{"formula": "tetragonal TaNiRh2", "sg": "P4/mmm", "xc": "r2SCAN meta-GGA", "total DOS at the Fermi energy calculated with SOC [per eV per atom]": 0.38, "cohesive energy including spin-orbit coupling [eV/atom]": 6.20}
{"formula": "orthorhombic CaIrIn4", "sg": "Pmma", "case": "(001) face, film thickness 22.3 Å", "xc": "r2SCAN+SOC", "average DOS within approximately ±0.2 eV of the Fermi level [states/eV per atom]": 0.377}